{"compound": "Hf2SnSe6", "space_group": "R-3", "method": "r2SCAN+D3(BJ)", "lowest optical phonon at the zone centre (negative if imaginary) [cm⁻¹]": 47.21}
{"compound": "alpha-Mg3Bi2", "method": "r2SCAN+rVV10", "net moment [μB/atom]": 0.00}
{"compound": "La7Co2Bi3", "space_group": "Cmmm", "method": "r2SCAN+rVV10", "electrons per atom (filled shells, La 5d)": 2.2, "band centre from the Fermi level (filled shells, La 5d) [eV]": -2.12, "electrons per atom (filled shells, La 4f)": 0.2, "band centre from the Fermi level (filled shells, La 4f) [eV]": -1.65, "electrons per atom (filled shells, Co 3d)": 7.9, "band centre from the Fermi level (filled shells, Co 3d) [eV]": -2.39}
{"compound": "Ag3Ga", "space_group": "Pm-3m", "method": "OFR2", "volume [Å³/atom]": 16.4}
{"compound": "CdInAsS", "space_group": "R3m", "system": "electron carriers", "method": "HSE06 + SOC", "highest power factor over relaxation time (300 K) [×10¹⁰ W/(m K² s)]": 1.1, "highest power factor over relaxation time (600 K) [×10¹⁰ W/(m K² s)]": 3.0, "highest power factor over relaxation time (900 K) [×10¹⁰ W/(m K² s)]": 5.5}
{"compound": "BaRuOF4", "space_group": "Pbcm", "method": "r²SCAN", "elastic constant (C44) [GPa]": 36.1, "elastic constant (C55) [GPa]": 27.3, "elastic constant (C66) [GPa]": 24.0}
{"compound": "MnP4O11", "space_group": "P21/c", "method": "r2SCAN+U shifted to the HSE06 gap", "refractive index at 589 nm (along b)": 1.55, "refractive index at 589 nm (at 8° from c)": 1.57, "refractive index at 589 nm (nearly perpendicular to the bc plane)": 1.59}
{"compound": "CaCdHfS4(1 1 0) surface", "space_group": "P4122", "method": "r²SCAN", "surface ionization energy [eV]": 5.98}